- rhombohedral CdGa4As4S [R3m], V_S defect, Δμ at the growth limit of lowest defect ΔHf: r2SCAN with HSE06 band edges formation energy (charge +2, Fermi level at VBM) 1.24 eV, formation energy (charge +1, Fermi level at VBM) 1.67 eV, formation energy (charge 0, Fermi level at VBM) 1.14 eV, formation energy (charge -1, Fermi level at VBM) 2.23 eV, formation energy (charge -2, Fermi level at VBM) 3.55 eV
- cubic Dy4NiZn(211) [F-43m], NSP calculation: DFT-r2SCAN surface energy σ 1.21 J/m^2